First-principles data

1. YNiBi2 (space group P4/nmm): r²SCAN hull distance 63 meV/atom, atomization energy per atom 3.84 eV/atom, total density of states (TDOS) at E_F 0.54 per eV per atom, γ_band 5.08 mJ/(mol K²), density 9.76 g/cm3, ΔH_f (incl. SOC) -0.470 eV/atom
2. HfAlOxNy glass (Hf:Al = 80:20, O:N = 52:48): r²SCAN+rVV10 (remark: a learned potential made the glass) S_vib(300 K) 2.36 k_B per atom, zero-point energy 71.6 meV/atom
3. SrPd2P4 (space group I4/mmm): PBEsol+DMFT electronic specific heat coefficient 2.569 mJ/(mol K²)
4. AgBiF4 (space group P4/mmm): r²SCAN S_vib(50 K) 25.8 J/(mol K), S_vib(100 K) 72.0 J/(mol K), S_vib(200 K) 148.2 J/(mol K), S_vib(298 K) 201.6 J/(mol K), S_vib(600 K) 301.8 J/(mol K), S_vib(1000 K) 377.4 J/(mol K)
5. Al31WO48 (space group R3), element: W: a learned potential, harmonic, on a structure that the potential relaxed and DFT didn't upper edge divided by lower edge of the lowest-frequency gap in the phonon spectrum computed with a machine-learning force field (1 without a gap) 1, zero-point vibrational energy (ZPVE) from a machine-learning interatomic potential 93.3 meV/atom, vibrational entropy at 298 K from a machine-learning potential 824 J/(mol K), tungsten phonon band centre from a machine-learned interatomic potential 192 cm-1, 1D u_rms (W, 298 K, ML potential) 0.045 angstrom
6. KCuSe3 (space group C2/c): r²SCAN+rVV10 hull distance 46 meV/atom, atomization energy per atom 3.16 eV/atom, total density of states (TDOS) at E_F 0.20 per eV per atom, γ_band 2.40 mJ/(mol K²), density 4.69 g/cm3
7. SrPt2Sn2 (space group C2/m): r²SCAN hull distance 62 meV/atom, atomization energy per atom 4.74 eV/atom, total density of states (TDOS) at E_F 0.33 per eV per atom, γ_band 3.85 mJ/(mol K²), density 9.89 g/cm3, ΔH_f (incl. SOC) -0.769 eV/atom
8. CoAgAl2 (space group P-3m1): PBEsol+DMFT electronic specific heat coefficient 13.832 mJ/(mol K²)